Calculated properties

Crystal	Space group	Method	Result
gadolinium aluminum garnet (Gd3Al5O12)	-	DFT-r2SCAN	volume of the conventional unit cell (Z = 8) 1774 Å³
InGaB3As5	Cm	r2SCAN+D3(BJ)-ATM	volume of the conventional unit cell (20 atoms) 352.6 Å³
HfIrAu2	P4/mmm	rSCAN	volume of the conventional unit cell (Z = 1) 68.50 Å³; volume per atom 17.13 Å³
V2MoSn	Ama2	DFT-PBEsol	volume of the conventional unit cell 243.0 Å³; number of atoms in the cell 16; volume per atom 15.19 Å³
CsIBr	Cm	DFT-PBEsol	volume of the conventional unit cell 600.6 Å³; number of atoms in the cell 12
1T-TiSeS	P3m1	r2SCAN+rVV10	volume of the conventional unit cell (3 atoms) 62.07 Å³
Fe2Co4GaSi	R-3m	DFT-r2SCAN	volume of the conventional unit cell (hexagonal axes, Z = 3) 267.4 Å³
RbNaH2O2	Pm	PBE+D4	volume of the conventional unit cell 99.73 Å³; number of formula units Z 1